Task: estimate the r²SCAN result for NiZr3C (space group Cmcm, orthorhombic).
Answer: number of electrons in occupied 4d states per Zr atom 3.0, Zr 4d-band center vs. EF (occupied states) -1.96 eV, number of electrons in occupied 3d states per Ni atom 8.8, Ni 3d-band center vs. EF (occupied states) -2.18 eV, number of electrons in occupied 2p states per C atom 3.3 and C 2p-band center vs. EF (occupied states) -2.86 eV

Task: estimate the r2SCAN+rVV10 result for C17H16AgClN2 (space group P-1, triclinic).
Answer: number of electrons in occupied 1s states per H atom 0.7, centroid of the occupied H 1s PDOS (E_VBM = 0) -5.84 eV, number of electrons in occupied 3p states per Cl atom 5.7 and centroid of the occupied Cl 3p PDOS (E_VBM = 0) -1.74 eV

Task: estimate the r²SCAN result for InRh2Gd (space group P4/mmm, tetragonal).
Answer: number of electrons in occupied 5d states per Gd atom 2.1, Gd 5d-band center vs. EF (occupied states) -3.20 eV, number of electrons in occupied 4f states per Gd atom 7.1, Gd 4f-band center vs. EF (occupied states) -4.76 eV, number of electrons in occupied 4d states per Rh atom 8.4 and Rh 4d-band center vs. EF (occupied states) -2.54 eV

Task: estimate the r²SCAN result for Co3VTi4 (space group Pmmm, orthorhombic).
Answer: number of electrons in occupied 3d states per Ti atom 3.0, Ti 3d-band center vs. EF (occupied states) -2.05 eV, number of electrons in occupied 3d states per V atom 4.0, V 3d-band center vs. EF (occupied states) -1.62 eV, number of electrons in occupied 3d states per Co atom 7.8 and Co 3d-band center vs. EF (occupied states) -2.51 eV